Simulation summary

Y3ScGe4 in Cm by AM05 => formation energy from the elements -0.9 eV/atom
CuMnHfSe4 in Imma by HSE => theoretical Eg (one spin channel) 0.77 eV
Rh2Pd4Pt5 in C2/m by r²SCAN => elastic constant C46 3.8 GPa
FeCoBe2 in P4/mmm by r²SCAN => formation energy from the elements -0.2 eV/atom
Ag8Ta3Nb4SbO24 in I4/mmm by HSE => theoretical Eg (with SOC) 2.81 eV, mass per unit volume 7.70 g cm⁻³, decomposition energy (negative if stable) 51 meV/atom
ZrIr in Pnma by r²SCAN => elastic constant C44 65.4 GPa, elastic constant C55 62.8 GPa, elastic constant C66 84.4 GPa
Mg2In2Se5 in P-3m1, interstitial H atom (H_i), growth conditions most conducive to defect formation by r²SCAN+rVV10 with HSE06 band edges => formation energy with the Fermi level at midgap 1.03 eV
RbKNb2O6 in R3m by r²SCAN+D3(BJ)-ATM => static εr 28
fluorite calcium difluoride, F interstitial paired with a substitutional La impurity at the Ca site (F_i–La_Ca) by HSE (remark: the host may rearrange around La_Ca–F_i(-2); shallow levels aren't counted) => lowest charge at which the defect is stable -2 e
MgFe2B4 in Immm by r²SCAN => principal component of the electric field gradient at the magnesium site 0.14 ×10²¹ V/m², η of the EFG at Mg 0.04, magnitude of the Mg quadrupole coupling constant 0.660 MHz, highest-frequency Mg NQR line 0.198 MHz, principal component of the electric field gradient at the iron site -5.67 ×10²¹ V/m², η of the EFG at Fe 0.89
Ca4NiO6 in R-3c by r²SCAN => energy above the convex hull 0.0 meV/atom, cohesive energy per atom 5.37 eV/atom, mass per unit volume 3.96 g cm⁻³
NaSrHfNbO6 in F-43m by TASK => theoretical band-gap energy 3.6 eV
ordered Cd0.75Zn0.25S0.25Se0.75 in Pm, neutral S on the Se site (SSe) (site 3 of 3), vs. pure elements, 32 atoms/cell by r²SCAN+D3(BJ) => formation energy E_f -0.3 eV
β-copper(II) orthovanadate, substitutional Mn impurity at the Cu site (Mn_Cu) (site 1 of 2), 1 of 6 replaced by r²SCAN+rVV10 (remark: not the ground state) => total spin moment per cell 8 μ_B, maximum site-projected spin moment 3.393 μ_B
Na6MnBr6Cl2 in Fm-3m by HSE => maximum absolute local magnetic moment on Mn (atomic-sphere integration) 4.58 μ_B
NdMo2SbO9 in C2/c by r²SCAN => dNN(Mo–O) 1.74 Å, dNN(Sb–O) 1.99 Å, dNN(Nd–O) 2.41 Å